First-principles data

According to r²SCAN, Na₂SrOsO₆ [P2₁/c] has an energy separation between the two highest valence bands of 0.00 eV.
According to r2SCAN+rVV10, magnesium bromide [P-3m1] has an energy separation between the two highest valence bands of 0.09 eV.